crystal  symmetry  theory  result
monoclinic AgGe₂AsSe₆  #15  r2SCAN+rVV10  rms displacement along one axis at 0 K (Ag) 0.059 Å; rms displacement along one axis at 0 K (Ge) 0.044 Å; rms displacement along one axis at 0 K (As) 0.049 Å; rms displacement along one axis at 0 K (Se) 0.049 Å
τ-MnAl  -  DFT-r2SCAN  rms displacement along one axis at 0 K (Mn) 0.041 Å; rms displacement along one axis at 0 K (Al) 0.049 Å
Hf6CoBi2  P-62m  DFT-r2SCAN  rms displacement along one axis at 0 K (Hf) 0.032 Å; rms displacement along one axis at 0 K (Co) 0.045 Å; rms displacement along one axis at 0 K (Bi) 0.029 Å
Cs5Nb2S4Br9  Immm  r2SCAN+rVV10  rms displacement along one axis at 0 K (Cs) 0.051 Å; rms displacement along one axis at 0 K (Nb) 0.039 Å; rms displacement along one axis at 0 K (S) 0.056 Å; rms displacement along one axis at 0 K (Br) 0.053 Å
Na2TeBr6  R-3  r2SCAN+rVV10  rms displacement along one axis at 0 K (Na) 0.079 Å; rms displacement along one axis at 0 K (Te) 0.041 Å; rms displacement along one axis at 0 K (Br) 0.055 Å
hexagonal Pr(OH)₃  -  DFT-r2SCAN  rms displacement along one axis at 0 K (Pr) 0.033 Å; rms displacement along one axis at 0 K (O) 0.064 Å; rms displacement along one axis at 0 K (H) 0.159 Å
triclinic SrSbF₇  #2  DFT-r2SCAN  rms displacement along one axis at 0 K (Sr) 0.043 Å; rms displacement along one axis at 0 K (Sb) 0.037 Å; rms displacement along one axis at 0 K (F) 0.070 Å
orthorhombic ZrTiN  #59  DFT-r2SCAN  rms displacement along one axis at 0 K (Zr) 0.036 Å; rms displacement along one axis at 0 K (Ti) 0.038 Å; rms displacement along one axis at 0 K (N) 0.051 Å
RbUO3  Pm-3m  r2SCAN+U  rms displacement along one axis at 0 K (Rb) 0.045 Å; rms displacement along one axis at 0 K (U) 0.024 Å; rms displacement along one axis at 0 K (O) 0.064 Å
orthorhombic ScSe₃  #63  r2SCAN+rVV10  rms displacement along one axis at 0 K (Sc) 0.048 Å; rms displacement along one axis at 0 K (Se) 0.043 Å
Zr2Pt2GaSb  I-42d  DFT-r2SCAN  rms displacement along one axis at 0 K (Zr) 0.034 Å; rms displacement along one axis at 0 K (Pt) 0.029 Å; rms displacement along one axis at 0 K (Ga) 0.040 Å; rms displacement along one axis at 0 K (Sb) 0.032 Å
skutterudite EuFe₄P₁₂  -  DFT-r2SCAN  rms displacement along one axis at 0 K (Eu) 0.034 Å; rms displacement along one axis at 0 K (Fe) 0.034 Å; rms displacement along one axis at 0 K (P) 0.043 Å
hexagonal ScZn₂  #194  DFT-r2SCAN  rms displacement along one axis at 0 K (Sc) 0.049 Å; rms displacement along one axis at 0 K (Zn) 0.045 Å
cubic RuTeSe  #198  DFT-r2SCAN  rms displacement along one axis at 0 K (Ru) 0.031 Å; rms displacement along one axis at 0 K (Te) 0.030 Å; rms displacement along one axis at 0 K (Se) 0.035 Å
Bi2Ge3O9  P63/m  DFT-r2SCAN  rms displacement along one axis at 0 K (Bi) 0.033 Å; rms displacement along one axis at 0 K (Ge) 0.037 Å; rms displacement along one axis at 0 K (O) 0.065 Å
triclinic Co₃Cr₄(PO₄)₆  #2  r2SCAN+U  rms displacement along one axis at 0 K (Co) 0.042 Å; rms displacement along one axis at 0 K (Cr) 0.036 Å; rms displacement along one axis at 0 K (P) 0.037 Å; rms displacement along one axis at 0 K (O) 0.055 Å
epsilon-FeSi-type NiSi  -  DFT-r2SCAN  rms displacement along one axis at 0 K (Ni) 0.043 Å; rms displacement along one axis at 0 K (Si) 0.048 Å
monoclinic Ba₆Ca₂RuIr₃O₁₈  #8  DFT-r2SCAN  rms displacement along one axis at 0 K (Ba) 0.041 Å; rms displacement along one axis at 0 K (Ca) 0.042 Å; rms displacement along one axis at 0 K (Ru) 0.032 Å; rms displacement along one axis at 0 K (Ir) 0.027 Å; rms displacement along one axis at 0 K (O) 0.063 Å
trigonal ZrSn₂O₆  #162  DFT-r2SCAN  rms displacement along one axis at 0 K (Zr) 0.032 Å; rms displacement along one axis at 0 K (Sn) 0.030 Å; rms displacement along one axis at 0 K (O) 0.053 Å
orthorhombic BaNiNpS₃  #63  DFT-r2SCAN  rms displacement along one axis at 0 K (Ba) 0.041 Å; rms displacement along one axis at 0 K (Ni) 0.049 Å; rms displacement along one axis at 0 K (Np) 0.029 Å; rms displacement along one axis at 0 K (S) 0.050 Å
monoclinic LiYb₂Cl₅  #15  DFT-r2SCAN  rms displacement along one axis at 0 K (Li) 0.105 Å; rms displacement along one axis at 0 K (Yb) 0.041 Å; rms displacement along one axis at 0 K (Cl) 0.059 Å
tetragonal AgGaO₂  #122  DFT-r2SCAN  rms displacement along one axis at 0 K (Ag) 0.054 Å; rms displacement along one axis at 0 K (Ga) 0.040 Å; rms displacement along one axis at 0 K (O) 0.060 Å
cubic ZrNi₄Zn  #216  DFT-r2SCAN  rms displacement along one axis at 0 K (Zr) 0.036 Å; rms displacement along one axis at 0 K (Ni) 0.041 Å; rms displacement along one axis at 0 K (Zn) 0.046 Å
FeSi-type PdAl  -  DFT-r2SCAN  rms displacement along one axis at 0 K (Pd) 0.035 Å; rms displacement along one axis at 0 K (Al) 0.050 Å
orthorhombic LaFeSi₂  #63  DFT-r2SCAN  rms displacement along one axis at 0 K (La) 0.033 Å; rms displacement along one axis at 0 K (Fe) 0.043 Å; rms displacement along one axis at 0 K (Si) 0.051 Å
orthorhombic Li₂(OH)I  #62  DFT-r2SCAN  rms displacement along one axis at 0 K (Li) 0.095 Å; rms displacement along one axis at 0 K (O) 0.072 Å; rms displacement along one axis at 0 K (H) 0.151 Å; rms displacement along one axis at 0 K (I) 0.054 Å
rhombohedral CuCrS₂  #160  DFT-r2SCAN  rms displacement along one axis at 0 K (Cu) 0.055 Å; rms displacement along one axis at 0 K (Cr) 0.041 Å; rms displacement along one axis at 0 K (S) 0.047 Å
rhombohedral Y₆PtO₁₂  #148  DFT-r2SCAN  rms displacement along one axis at 0 K (Y) 0.035 Å; rms displacement along one axis at 0 K (Pt) 0.025 Å; rms displacement along one axis at 0 K (O) 0.056 Å
orthorhombic Sc₂TeS₂  #71  r2SCAN+rVV10  rms displacement along one axis at 0 K (Sc) 0.048 Å; rms displacement along one axis at 0 K (Te) 0.048 Å; rms displacement along one axis at 0 K (S) 0.051 Å
monoclinic Sr₂PtInO₆  #14  DFT-r2SCAN  rms displacement along one axis at 0 K (Sr) 0.041 Å; rms displacement along one axis at 0 K (Pt) 0.025 Å; rms displacement along one axis at 0 K (In) 0.032 Å; rms displacement along one axis at 0 K (O) 0.060 Å
tetragonal U₂RhC₂  #139  DFT-r2SCAN  rms displacement along one axis at 0 K (U) 0.027 Å; rms displacement along one axis at 0 K (Rh) 0.040 Å; rms displacement along one axis at 0 K (C) 0.061 Å
trigonal KCr(SO₄)₂  #147  r2SCAN+U  rms displacement along one axis at 0 K (K) 0.068 Å; rms displacement along one axis at 0 K (Cr) 0.039 Å; rms displacement along one axis at 0 K (S) 0.041 Å; rms displacement along one axis at 0 K (O) 0.062 Å